First-principles data

- Mg2SnVO6 (space group P1): r2SCAN+U n-type DOS effective mass 1.3 m0, CB effective density of states at 300 K 3.6e+19 cm^-3, splitting between the lowest CB and the next like-spin CB 0.46 eV, spin splitting between the conduction band edges 0.71 eV, effective mass of holes 13 m0, hole DOS mass m_dh 9.6 m0
- Gd2Cu(SeO3)4 (space group P21/c): DFT (r2SCAN) n-type DOS effective mass 3.8 m0, CB effective density of states at 300 K 1.8e+20 cm^-3, splitting between the lowest CB and the next like-spin CB 0.08 eV, spin splitting between the conduction band edges 1.94 eV, effective mass of holes 6.7 m0, hole DOS mass m_dh 3.4 m0
- Sr3W2O9 (space group #15): DFT (r2SCAN) n-type DOS effective mass 1.3 m0, CB effective density of states at 300 K 3.7e+19 cm^-3, energy separation to the next conduction band 0.03 eV, effective mass of holes 3.9 m0, hole DOS mass m_dh 7.8 m0, effective density of states in the valence band at 300 K 5.5e+20 cm^-3
- AgSe2O5 (space group C2/c): r2SCAN+rVV10 n-type DOS effective mass 4.6 m0, CB effective density of states at 300 K 2.5e+20 cm^-3, splitting between the lowest CB and the next like-spin CB 0.00 eV, effective mass of holes 1.8 m0, hole DOS mass m_dh 1.9 m0, effective density of states in the valence band at 300 K 6.7e+19 cm^-3
- SrMgSn2Se4 (space group P2/m): r2SCAN+rVV10 n-type DOS effective mass 0.35 m0, CB effective density of states at 300 K 5.2e+18 cm^-3, energy separation to the next conduction band 1.11 eV, effective mass of holes 0.29 m0, hole DOS mass m_dh 0.28 m0, effective density of states in the valence band at 300 K 3.7e+18 cm^-3
- K7Fe5S10 (space group #15): r2SCAN+rVV10 n-type DOS effective mass 13 m0, CB effective density of states at 300 K 1.2e+21 cm^-3, splitting between the lowest CB and the next like-spin CB 0.04 eV, hole DOS mass m_dh 16 m0, effective density of states in the valence band at 300 K 1.6e+21 cm^-3, VB1–VB2 splitting in the spin channel of the VBM 0.08 eV
- Cs3AtCl2 (space group #164): r2SCAN+rVV10 n-type DOS effective mass 0.37 m0, CB effective density of states at 300 K 5.6e+18 cm^-3, energy separation to the next conduction band 1.26 eV, effective mass of holes 3.9 m0, hole DOS mass m_dh 6.5 m0, effective density of states in the valence band at 300 K 4.2e+20 cm^-3
- Li4GeRuO6 (space group #5): DFT (r2SCAN) n-type DOS effective mass 3.7 m0, CB effective density of states at 300 K 1.8e+20 cm^-3, splitting between the lowest CB and the next like-spin CB 0.21 eV, spin splitting between the conduction band edges 2.32 eV, effective mass of holes 3.6 m0, hole DOS mass m_dh 3.6 m0